* Cr2Fe in Fmmm, #69: PBEsol+DMFT linear specific heat coefficient γ 52.05 mJ/(mol K²)
* ZnNiH3 in Pm-3m: PBEsol+DMFT linear specific heat coefficient γ 2.925 mJ/(mol K²)